Mo5W2 (#12) by r2SCAN meta-GGA → unit cell volume (Z = 2) 220.1 Å³
Nb4Eu5O15 (#164) by PBE+U → unit cell volume (24 atoms) 331.9 Å³, volume per atom 13.83 Å³
PtGa2I4Br4 (C2/m) by r2SCAN+rVV10 → unit cell volume (22 atoms) 763.8 Å³
CrErF6 (#225) by r2SCAN meta-GGA → unit cell volume (32 atoms) 529.0 Å³, volume per atom 16.53 Å³
ZrTe5 (#63) by r2SCAN+D4 → unit cell volume (24 atoms) 826.6 Å³
Al4Cu5Co (#12) by r2SCAN meta-GGA → unit cell volume (20 atoms) 267.7 Å³
Cd3SnTe4 (Pm-3m) by DFT-LDA → unit cell volume 217.0 Å³, number of atoms in the cell 8
Zn2SeTe (R3m) by PET-OMat-S+D3(BJ) (machine-learned potential) → unit cell volume (hexagonal axes) 305.1 Å³, number of formula units Z 3
NaRbTeCl6 (#149) by r2SCAN meta-GGA → unit cell volume 301.6 Å³, number of formula units Z 1, volume per atom 33.51 Å³
Al9Ni2Sr (#191) by r2SCAN meta-GGA → unit cell volume (12 atoms) 210.0 Å³
FeCaO3 (#2) by r2SCAN+U → unit cell volume (10 atoms) 119.6 Å³
ZnCdSn2O6 (Cm) by PET-OMat-S (machine-learned potential) → unit cell volume (20 atoms) 282.0 Å³, volume per atom 14.10 Å³
Y2NbS5 (P-1) by r2SCAN+rVV10 → unit cell volume (32 atoms) 662.1 Å³
PdPt (#74) by EAM (force field) → unit cell volume 235.8 Å³, number of atoms in the cell 16, volume per atom 14.74 Å³
Mo3Nb (#71) by r2SCAN meta-GGA → unit cell volume (8 atoms) 129.2 Å³
Be2Si2N3Sb (#5) by PET-OMAD-S (machine-learned potential) → unit cell volume 217.7 Å³, number of formula units Z 2, volume per atom 13.61 Å³
ZnIr2Cr (#65) by r2SCAN meta-GGA → unit cell volume 106.2 Å³, number of atoms in the cell 8
Mn2Fe (I4/mmm) by r2SCAN meta-GGA → unit cell volume 81.24 Å³, number of formula units Z 2
Li3AuO3 (P42/mnm) by HSEsol → unit cell volume (28 atoms) 288.1 Å³
YLiTe2 (#122) by r2SCAN+rVV10 → unit cell volume 584.5 Å³, number of formula units Z 4, volume per atom 36.53 Å³
SrEuAu4Sn4 (P4mm) by r2SCAN meta-GGA → unit cell volume (10 atoms) 248.5 Å³
ScLa (#123) by PET-OMat-S (machine-learned potential) → unit cell volume (2 atoms) 61.23 Å³
TaHfN (#156) by r2SCAN meta-GGA → unit cell volume (Z = 1) 42.78 Å³, volume per atom 14.26 Å³
TiCrO4 (#141) by r2SCAN+U → unit cell volume 213.6 Å³, number of formula units Z 4
RuLa (#194) by r2SCAN meta-GGA → unit cell volume (4 atoms) 102.0 Å³
Mn4GaC2As (P-6m2) by PET-OMat-S (machine-learned potential) → unit cell volume (8 atoms) 90.81 Å³
PbCuLa (#194) by r2SCAN meta-GGA → unit cell volume 155.3 Å³, number of formula units Z 2
Sn3NaSe4 (#139) by r2SCAN+rVV10 → unit cell volume (16 atoms) 405.0 Å³
Pt3AuSn6 (R-3m) by r2SCAN meta-GGA → unit cell volume (hexagonal axes, 30 atoms) 668.1 Å³, volume per atom 22.27 Å³
Ga3ZnHf (#123) by DFT (PBE) → unit cell volume 175.9 Å³, number of formula units Z 2
NbGdO4 (#141) by SOGGA → unit cell volume 353.3 Å³, number of atoms in the cell 24
Co2Pt (P-3m1) by SOGGA11 → unit cell volume (Z = 1) 39.06 Å³